Calculated properties

| formula | symmetry | system | method | remark | result |
|---|---|---|---|---|---|
| Rb3EuV2O8 | P-3m1 | - | r²SCAN shifted to the HSE06 gap | - | RI (long-wavelength limit) 1.77; ε$_∞$ 3.12; real refractive index (589 nm) 1.80; long-wavelength birefringence 0.029; birefringence at 589 nm 0.023; Abbe number 29 |
| PdCo$_4$ | R$\bar{3}$m | - | MACE-MPA-0 (machine-learned potential) | - | min. optical phonon freq. at Γ (imag. as negative) 79.97 cm-1 |
| GaZn$_{12}$Ca$_5$Sb$_{12}$ | P$\bar{3}$1m | - | HSEsol | - | mean atomic volume 24.6 Å³/atom |
| SiSe2 | I4/mcm | As on Se's site, in the growth that favours it most | r²SCAN+rVV10 with HSE06 band edges | - | defect formation energy at mid-gap 1.12 eV |
| MgZn2WN4 | I-42m | - | HSE06 | - | calculated direct gap E$_g$^dir 3.60 eV; calculated electronic band gap E$_g$ with SOC included 3.53 eV; calculated minimum vertical band gap in the presence of SOC 3.53 eV |
| V$_2$Cs$_3$Br$_9$ | P6$_3$/mmc | - | r²SCAN+U+rVV10 | - | V–Br nearest-neighbor distance 2.47 Å; Cs–Br nearest-neighbor distance 3.75 Å |
| ZnAlSbTe | Pmn21 | temperature: 300, mass of: Al, mass: 200.6 | Boltzmann equation in r²SCAN+rVV10, with Al's mass set to 200.6 | - | r2SCAN Boltzmann-transport lattice thermal conductivity κ$_{lat}$ at 300 K, averaged over x, y and z, with the mass of one element artificially changed 10.61 W m⁻¹ K⁻¹; maximum directional κ$_L$ at 300 K from the r2SCAN phonon Boltzmann transport equation with one element's mass modified 12.07 W m⁻¹ K⁻¹; lowest directional κ$_L$ at 300 K (r2SCAN, phonon BTE, mass of one element altered) 9.85 W m⁻¹ K⁻¹; κ$_L$,max/κ$_L$,min at 300 K (r²SCAN, BTE, mass of one element modified) 1.23; isotopically pure average lattice thermal conductivity at 300 K (r2SCAN, BTE, one element's mass changed) 10.75 W m⁻¹ K⁻¹; r²SCAN BTE mode-averaged phonon linewidth normalized by frequency at 300 K with mass substitution on one element 0.92 % |
| Gd$_2$Ca$_2$O$_5$ | C2/m | - | r²SCAN | - | ΔH$_f$ -3.46 eV/atom |
| delafossite CuLaO$_2$ | - | -0.8% biaxial strain in the (10-10) plane | HSE06 | - | effective mass of electrons 0.67 m₀ |
| lithium(110) on scandium nitride (001) (rock salt type) | - | - | r²SCAN+rVV10 | this method failed its lab check | interfacial cleavage energy 1.23 J/m^2; work of adhesion (capped at twice the metal surface energy) 1.10 J/m^2; contact angle (CA) 0 degrees |
| HfTa3Pd2Sb6 | Fmm2 | - | PET-MAD-S 1.6 (machine-learned potential) | - | mean atomic volume 20.8 Å³/atom |
| Cu3Au-type HfIr$_3$(100) on top of orthorhombic ZrPtGe(100) | - | - | r²SCAN+rVV10 | - | work of separation (WoS) 5.47 J/m^2; shortest interatomic distance across the interface 2.49 Å; V$_{CPD}$ 1.52 eV |